yttrium zinc silicide Y2ZnSi (space group No. 123); DFT-r2SCAN; unit-cell volume: 87.59 Å³; number of formula units Z: 1
BaAl2NF5 (space group No. 71); DFT-r2SCAN; unit-cell volume: 239.6 Å³; number of atoms in the cell: 18
ZrVF6 (space group Fm-3m); SevenNet-0 (machine-learned potential); unit-cell volume: 569.8 Å³; number of formula units Z: 4
Li5CSe2 (space group No. 87); DFT-r2SCAN; unit-cell volume (Z = 4): 529.3 Å³; volume per atom: 16.54 Å³